Simulation summary

| Crystal | Symmetry | Method | Result |
|---|---|---|---|
| calcium copper ruthenate | Im-3 | r²SCAN | bulk modulus B 238 GPa |
| InNbO3 | P2/c | PBEsol | ρ 5.18 g/cm^3; E_compound − E_competing phases 104 meV/atom |
| Cs2Cd2SSe2 | C2/m | optB88-vdW | V/N 34 Å³/atom |
| Y2Ag2Ga3 | Cmcm | r²SCAN | CIELAB lightness 75; CIELAB a* -1; CIE b* 3; C* 3 |